DFT results

compound; symmetry; functional; volume of the conventional unit cell (Z = 2) [Å³]
Li11ZrAs5; Cm; DFT-r2SCAN; 591.6